{"compound": "orthorhombic Ag5CuSc6", "space_group": "Immm, no. 71", "method": "r²SCAN", "energy above hull [meV/atom]": 8, "cohesive energy [eV/atom]": 3.79, "states at Fermi level [per eV per atom]": 0.68, "unenhanced Sommerfeld coefficient [mJ/(mol K²)]": 19.3, "density [g/cm³]": 6.21}
{"compound": "orthorhombic Zn4Ag2Ti", "space_group": "Cmmm, no. 65", "method": "r²SCAN", "energy above hull [meV/atom]": 81, "cohesive energy [eV/atom]": 2.40, "states at Fermi level [per eV per atom]": 0.34, "unenhanced Sommerfeld coefficient [mJ/(mol K²)]": 5.53, "density [g/cm³]": 8.02}
{"compound": "monoclinic MoSnO2", "space_group": "P2/c, no. 13", "method": "r2SCAN+U+rVV10", "energy above hull [meV/atom]": 67, "states at Fermi level [per eV per atom]": 0.12, "unenhanced Sommerfeld coefficient [mJ/(mol K²)]": 1.16, "density [g/cm³]": 6.83, "formation energy with spin-orbit coupling [eV/atom]": -1.518}
{"compound": "tetragonal SnVTi", "space_group": "I4/mmm, no. 139", "method": "r²SCAN", "energy above hull [meV/atom]": 110, "cohesive energy [eV/atom]": 4.43, "states at Fermi level [per eV per atom]": 0.50, "unenhanced Sommerfeld coefficient [mJ/(mol K²)]": 3.54, "density [g/cm³]": 6.64, "formation energy with spin-orbit coupling [eV/atom]": -0.227}